At the r2SCAN+rVV10 level, TiBr$_2$ (R3m, no. 160) shows a unit cell volume (hexagonal axes, Z = 3) of 205.1 Å³ and a volume per atom of 22.78 Å³.

According to DFT-PBEsol, WCo$_8$ (I4/mmm, no. 139) has a unit cell volume (Z = 2) of 193.9 Å³.

At the SCAN level, CdAlAsSe (R3m, no. 160) shows a unit cell volume (hexagonal axes, 12 atoms) of 303.6 Å³.

At the r2SCAN+rVV10 level, C8H8Br4 (P21/c) shows a unit cell volume (Z = 2) of 516.4 Å³ and a volume per atom of 12.91 Å³.